DFT results

Formula, Space group, System, Theory, Remark, Result
Ni5PtSn2, I4/mmm, -, r²SCAN, -, stiffness matrix element C11 316 GPa; stiffness matrix element C12 123 GPa; stiffness matrix element C13 147 GPa; stiffness matrix element C33 270 GPa; stiffness matrix element C44 108 GPa; stiffness matrix element C66 67.1 GPa
AuMg2Sn, P4/mmm, -, PBEsol, -, bulk modulus K 62 GPa
Ba3BiO6Sr, R-3, "(10-11) slab, outermost layer half a plane of Bi, subsurface O and BaO", r²SCAN, -, outward relaxation of surface Bi atoms relative to the slab center 0.20 angstrom
IrMgTlZr, F-43m, -, r²SCAN, -, formation energy from the elements -0.34 eV per atom
fergusonite LuNbO4, C2/c, "Zr replacing Lu (Zr_Lu), in the growth that favours it most", r2SCAN with HSE06 band edges, further charges may be stable, "defect formation energy ΔH_D,q (q = +1, E_F = E_V) -3.82 eV; defect formation energy ΔH_D,q (q = 0, E_F = E_V) 0.42 eV"
Al2InMn, P4/nmm, -, r²SCAN, -, volume 17.4 A^3/atom
Y2Rh2Ge, C2/c, -, r²SCAN, -, bulk modulus K 113 GPa
Ca2Ge3Rh4Zn, P-4m2, -, r²SCAN, -, "Drude plasma frequency 3.95 eV; Fermi velocity v_F (rms) 5.27 ×10⁵ m/s; bulk resistivity × electron mean free path 17.1 ×10⁻¹⁶ Ω m²; lowest Drude plasma frequency 3.26 eV; ω_p,max 4.26 eV; ρ × λ (best axis) 14.7 ×10⁻¹⁶ Ω m²"
CaYSn6, P4/mmm, -, r²SCAN, -, average Bader charge of Ca 1.34 e; average Bader charge of Y 1.56 e; average Bader charge of Sn -0.48 e
Hf3InTi2, Cmmm, -, r2SCAN+SOC, doubtful: it includes the strain energy of another functional's geometry, formation energy from the elements -0.09 eV per atom
CdSe4Te2Zn5, Cm, "Au replacing Zn (Au_Zn) (site 5 of 5), 1 in 15", HSE06, doubtful: it includes the strain energy of another functional's geometry, substitution energy E_sub 2.44 eV
As3InLa2Pd4, P-4m2, -, HSE06, -, theoretical band-gap energy 0.00 eV
La2Pd4Sb3Zn, P-4m2, -, r²SCAN, -, volume 21.9 A^3/atom
Cs2Li3Br5, C2/m, -, r2SCAN+rVV10, -, stiffness matrix element C44 7.7 GPa; stiffness matrix element C55 10.4 GPa; stiffness matrix element C66 13.1 GPa; stiffness matrix element C15 -0.2 GPa; stiffness matrix element C25 -1.0 GPa; stiffness matrix element C35 1.6 GPa
Bi2IS4Sb, C2/m, -, r2SCAN+rVV10, -, effective mass of electrons along the crystallographic b axis 0.14 mₑ; electron m* (∥ a) 0.18 mₑ; electron effective mass perpendicular to the ab plane 0.65 mₑ
monoclinic HfO2, -, C-N pair (C_O–N_O), r²SCAN, the host may rearrange around C_O–N_O(+5); a level of C_O–N_O may be missing, metastable (5+/4+) thermodynamic transition level above the valence band edge 2.32 eV
InNd2Ni2, P4/mbm, -, r²SCAN, -, mean Nd Bader volume 20.4 Å³; mean Ni Bader volume 19.5 Å³; mean In Bader volume 27.7 Å³
MnOZr3, Cmcm, -, PBEsol, -, electronic density of states near the Fermi level (within about 0.2 eV) 0.705 states/eV per atom; Voigt–Reuss–Hill shear modulus 86.52 GPa; polycrystalline Young's modulus (Hill) 221.5 GPa; Poisson's ratio (Hill) 0.280; longitudinal acoustic velocity (polycrystalline average) 6.232 km s⁻¹; v_t (polycrystal) 3.444 km s⁻¹
AuGePd6, P4/mmm, -, r²SCAN, -, interband ε_2 at 0.5 eV 104; interband ε_2 at 0.75 eV 74; interband ε_2 at 1 eV 39; interband ε_2 at 1.25 eV 27; interband ε_2 at 1.5 eV 23; interband ε_2 at 2 eV 19
Cu4F8K, C2/m, -, r²SCAN, -, nearest-neighbour Cu–F distance 1.95 angstrom; nearest-neighbour K–F distance 2.72 angstrom
amorphous (In2O3)0.438(ZnO)0.438(Al2O3)0.125, -, -, r2SCAN+rVV10, a learned potential made the glass, electronic dielectric constant 4.18; ε(0) 18.1
Ba2DyNbO6, Fm-3m, p-type conduction, HSE06, -, Seebeck coefficient at 600 K and a carrier concentration of 1e+18 cm⁻³ 816 uV/K; Seebeck coefficient at 600 K and a carrier concentration of 1e+19 cm⁻³ 618 uV/K; Seebeck coefficient at 600 K and a carrier concentration of 1e+20 cm⁻³ 420 uV/K; Seebeck coefficient at 600 K and a carrier concentration of 1e+21 cm⁻³ 223 uV/K
L11 NiCu, R-3m, -, OFR2, -, volume 10.7 A^3/atom
GaPd5Sc, P4/mmm, -, r²SCAN, -, reflectance at 450 nm 60 %; reflectance at 550 nm 57 %; reflectance at 633 nm 54 %; reflectance at 650 nm 53 %